Simulation summary

Crystal & Space group & Functional & Result \\
\hline
Sc$_{2}$CoPd & Fm$\bar{3}$m & r²SCAN + SOC & Co orbital moment for magnetization along the c axis 0.049 μ_B; Pd orbital moment for magnetization along the c axis 0.011 μ_B; Co orbital moment for magnetization along the a axis 0.052 μ_B; Pd orbital moment for magnetization along the a axis 0.001 μ_B \\
CoPd$_{6}$Zn & P4/mmm & r²SCAN + SOC & Co orbital moment for magnetization along the c axis 0.076 μ_B; Co orbital moment for magnetization along the a axis 0.077 μ_B \\
Nb$_{2}$Mn$_{3}$Ge & R$\bar{3}$m & r²SCAN + SOC & Nb orbital moment for magnetization along the a axis -0.002 μ_B \\
NbNiPt5 & P4/mmm & r²SCAN + SOC & Nb orbital moment for magnetization along the c axis 0.006 μ_B; orbital magnetic moment of niobium with spins along [110] -0.003 μ_B \\
FeIrZn & Cmcm & r²SCAN + SOC & Fe orbital moment for magnetization along the c axis 0.076 μ_B \\
SrCa2RhO5 & Immm & r²SCAN + SOC & m$_{orb}$(Rh) for M ∥ b 0.044 μ_B; Rh orbital moment for magnetization along the c axis 0.042 μ_B \\
Fe$_{3}$Co & Cmmm & r²SCAN + SOC & Co orbital moment for magnetization along the c axis 0.063 μ_B; m$_{orb}$(Co) for M ∥ b 0.063 μ_B \\
MoCo$_{2}$Pt & I$\bar{4}$m2 & r²SCAN + SOC & Mo orbital moment for magnetization along the c axis 0.004 μ_B; Mo orbital moment for magnetization along the a axis -0.008 μ_B \\